AuCoSe2 [P6_3/mmc, No. 194]; PET-MAD-S 1.6 (machine-learned potential); unit cell volume (Z = 2) 154.9 Å³
ZnCd3Si4As8 [C2]; HSE06; unit cell volume 747.6 Å³; number of atoms in the cell 32; volume per atom 23.36 Å³
murchisite (Cr5S6) [P-31c]; r2SCAN; unit cell volume 365.6 Å³; number of formula units Z 2; volume per atom 16.62 Å³
zinc-blende SnC [F-43m]; r2SCAN; unit cell volume (Z = 4) 128.7 Å³; volume per atom 16.09 Å³